{"compound": "Na2Se3", "space_group": "Pnma", "system": "arsenic substituting for selenium, 4c site (0.38, 0.25, 0.2)", "method": "r2SCAN with HSE06 band edges", "zero phonon line (hole capture at charge -1) [eV]": 1.16, "relaxation energy (hole capture at charge -1) [eV]": 0.34, "mean phonon energy (hole capture at charge -1) [meV]": 20, "lower bound on the Huang Rhys factor (hole capture at charge -1)": 16.5, "classical barrier to nonradiative capture (hole capture at charge -1) [eV]": 0.50, "emission peak if radiative (hole capture at charge -1) [eV]": 0.82}
{"compound": "FeSn", "space_group": "C2/m", "method": "DFT (r2SCAN)", "electrons per atom (filled shells, Fe 3d)": 6.8, "band centre from the Fermi level (filled shells, Fe 3d) [eV]": -2.82, "electrons per atom (filled shells, Sn 5s)": 1.5, "band centre from the Fermi level (filled shells, Sn 5s) [eV]": -7.97, "electrons per atom (filled shells, Sn 5p)": 2.9, "band centre from the Fermi level (filled shells, Sn 5p) [eV]": -3.75}
{"compound": "TaNbNi4Ir2", "space_group": "Amm2", "method": "DFT (r2SCAN)", "absorption of a small sphere in water (400 to 700 nm) [μm²/μm³]": 7.6, "absorption of a small sphere in water (700 to 1350 nm) [μm²/μm³]": 2.7}
{"compound": "Zr3N2S", "space_group": "P63/mmc", "method": "DFT (r2SCAN)", "mean Bader basin volume (Zr) [Å³]": 12.4, "mean Bader basin volume (N) [Å³]": 12.8, "mean Bader basin volume (S) [Å³]": 20.1}
{"compound": "beta-Si3N4", "system": "silicon–oxygen defect pair (Si(N)–O(i))", "method": "DFT (r2SCAN)", "remark": "Si_N–O_i(+1) can rearrange into a lower defect; the host may rearrange around Si_N–O_i(+1); Si_N–O_i can rearrange into a lower defect", "metastable transition level above valence band (+2/+1) [eV]": 0.29, "metastable transition level above valence band (+1/0) [eV]": 1.77}
{"compound": "Y3InO6", "space_group": "Ia-3", "system": "carriers: electrons", "method": "HSE06 with spin-orbit coupling where it matters, over all directions", "mean electron effective mass [m_e]": 0.39}
{"compound": "Mn2CoGa", "space_group": "F-43m", "method": "LAK", "remark": "doubtful: the run may have ended in a false, metastable or unconverged electronic or spin state", "density of states within about 0.4 eV of the Fermi level [states/eV per atom]": 0.742, "spin polarisation near the Fermi level [%]": -48.28, "largest spin moment on one atom [μB]": 3.720}
{"compound": "Ti2InC", "space_group": "R3m", "method": "DFT (r2SCAN)", "electrons per atom (filled shells, Ti 3d)": 2.8, "band centre from the Fermi level (filled shells, Ti 3d) [eV]": -2.24, "electrons per atom (filled shells, In 5s)": 1.2, "band centre from the Fermi level (filled shells, In 5s) [eV]": -5.47, "electrons per atom (filled shells, In 5p)": 2.3, "band centre from the Fermi level (filled shells, In 5p) [eV]": -2.91}
{"compound": "Zr6AgC4", "space_group": "Cmcm", "method": "DFT (r2SCAN)", "colour CIELAB (L*)": 70, "colour CIELAB (a*)": 2, "colour CIELAB (b*)": 0.00, "colour CIELAB (C*)": 2}
{"compound": "HgGa4Sb4Te", "space_group": "R3m", "system": "gallium-on-mercury antisite defect, under the most favorable growth conditions for the defect", "method": "r2SCAN+rVV10 with HSE06 band edges", "formation energy with Fermi level in mid gap [eV]": 0.07}
{"compound": "MoCo4Pt", "space_group": "F-43m", "method": "MACE-MPA-0 (machine-learned potential)", "lowest optical phonon at the zone centre (negative if imaginary) [cm⁻¹]": 41.18}
{"compound": "PtSeTe/MoTeSe van der Waals heterostructure", "method": "r2SCAN+rVV10", "binding energy [meV/Å²]": 16.1, "spacing [Å]": 3.64, "interface dipole [eV]": -0.110}
{"compound": "Y2Co5Zn5", "space_group": "Pmmm", "method": "r2SCAN+SOC", "spin magnetisation [T]": 0.43}
{"compound": "CaPt3O6", "space_group": "C2/m", "method": "DFT (r2SCAN)", "lattice thermal conductivity in its best direction at 300 K by the Boltzmann equation in r2SCAN [W/(m K)]": 26.75, "ratio of the lattice thermal conductivity to the linear expansion at 300 K in r2SCAN [MW/m]": 2.86}
{"compound": "cubic GaSb", "system": "silicon–tellurium defect pair (Si(Sb)–Te(Sb))", "method": "hybrid DFT (HSE06)", "binding energy (positive if they attract) (Fermi level at the valence band's top) [eV]": 0.23, "binding energy (positive if they attract) (Fermi level at mid-gap) [eV]": 0.23, "binding energy (positive if they attract) (Fermi level at the conduction band's bottom) [eV]": 0.23, "binding energy (positive if they attract) (between neutral defects) [eV]": 0.99}
{"compound": "ZrNiP2", "space_group": "P4/nmm", "system": "(0 0 1) surface plane, top layer a half-occupied layer of P, then Zr", "method": "DFT (r2SCAN)", "surface energy [J/m2]": 1.33}
{"compound": "YPS", "space_group": "Pnma", "method": "DFT (r2SCAN)", "electronic permittivity": 10.7, "ionic permittivity": 7.26, "refractive index": 3.27, "birefringence": 0.426, "reflectance below the gap": 0.283, "electronic polarisability [Å³ per formula unit]": 11.0}
{"compound": "RbBaScSi3O9", "space_group": "P2_1/c", "system": "barium vacancy, under the most favorable growth conditions for the defect", "method": "r2SCAN with HSE06 band edges", "remark": "further charges may be stable", "formation energy with Fermi level at valence band top (charge -1) [eV]": 4.54, "formation energy with Fermi level at valence band top (charge -2) [eV]": 6.58}
{"compound": "Y3Au2Al4", "space_group": "C2/m", "method": "DFT (r2SCAN)", "electrons per atom (filled shells, Y 4d)": 2.1, "band centre from the Fermi level (filled shells, Y 4d) [eV]": -2.43, "electrons per atom (filled shells, Au 5d)": 9.5, "band centre from the Fermi level (filled shells, Au 5d) [eV]": -5.33, "electrons per atom (filled shells, Al 3p)": 2.4, "band centre from the Fermi level (filled shells, Al 3p) [eV]": -2.67}
{"compound": "Mg3(PO4)2·8H2O", "space_group": "C2/m", "method": "r2SCAN+rVV10", "shear modulus [GPa]": 33.4, "Young's modulus [GPa]": 82.4, "Poisson ratio": 0.24, "density [g/cm³]": 2.33, "hydrostatic bulk modulus [GPa]": 47.2, "universal anisotropy index": 0.97, "measured": "density = 2.195 g/cm³ (bobierrite)"}
{"compound": "C3H5N3O4S", "space_group": "P-1", "method": "r2SCAN+rVV10", "mean Bader basin volume (C) [Å³]": 6.7, "mean Bader basin volume (H) [Å³]": 4.2, "mean Bader basin volume (O) [Å³]": 16.4, "mean Bader basin volume (N) [Å³]": 14.4, "mean Bader basin volume (S) [Å³]": 5.7}
{"compound": "melt-quenched amorphous Si–Ta–Hf–O (11.7 at.% Si, 10.7 at.% Ta, 9.1 at.% Hf and 68.5 at.% O)", "method": "r2SCAN+rVV10", "remark": "a learned potential made the glass", "harmonic heat capacity (100 K) [J/(g K)]": 0.145, "harmonic heat capacity (150 K) [J/(g K)]": 0.213, "harmonic heat capacity (200 K) [J/(g K)]": 0.268, "harmonic heat capacity (250 K) [J/(g K)]": 0.311, "harmonic heat capacity (300 K) [J/(g K)]": 0.345, "harmonic heat capacity (400 K) [J/(g K)]": 0.392}
{"compound": "CaEuAu2Ge2", "space_group": "Imm2", "method": "DFT (r2SCAN)", "field gradient Vzz (Ca) [×10²¹ V/m²]": 0.95, "field gradient's asymmetry (Ca)": 0.81, "quadrupole coupling size (Ca) [MHz]": 0.941, "highest NQR line (Ca) [MHz]": 0.188, "field gradient Vzz (Eu) [×10²¹ V/m²]": 2.84}
{"compound": "Sr5Pt2In", "space_group": "I4/mcm", "method": "DFT (r2SCAN)", "field gradient Vzz (In) [×10²¹ V/m²]": -0.04}
{"compound": "CoRhP", "space_group": "Pnma", "method": "DFT (r2SCAN)", "volume [Å³/atom]": 11.6}
{"compound": "Pd6AlGe", "space_group": "P4/mmm", "method": "DFT (r2SCAN)", "bulk modulus [GPa]": 179}
{"compound": "Ba3HfV2O9", "space_group": "C2", "method": "r2SCAN+U", "Curie Weiss temperature [K]": 23}
{"compound": "CdZn4S4Se", "space_group": "R3m", "method": "DFT-PBEsol", "hole mass (harmonic mean over directions) [m_e]": 0.397}
{"compound": "LaCu2 on Ge(111)", "method": "DFT (r2SCAN)", "interface energy [J/m²]": -1.24}
{"compound": "Au4Si", "space_group": "Im-3m", "method": "DFT (r2SCAN)", "reflectance (450 nm) [%]": 70, "reflectance (550 nm) [%]": 65, "reflectance (633 nm) [%]": 64, "reflectance (650 nm) [%]": 65}
{"compound": "tetragonal YNbO4", "space_group": "I4_1/a", "method": "DFT (r2SCAN)", "gap slope with pressure [meV/GPa]": -0.1, "calculated gap slope with log volume [eV]": 0.02, "calculated least direct gap slope with log volume [eV]": -0.80, "hydrostatic bulk modulus [GPa]": 139}
{"compound": "KPO3NH3", "space_group": "P2_1/c", "method": "DFT (r2SCAN)", "elastic constant (C44) [GPa]": 22.1, "elastic constant (C55) [GPa]": 21.4, "elastic constant (C66) [GPa]": 16.2, "elastic constant (C15) [GPa]": 1.5, "elastic constant (C25) [GPa]": 0.7, "elastic constant (C35) [GPa]": 1.1}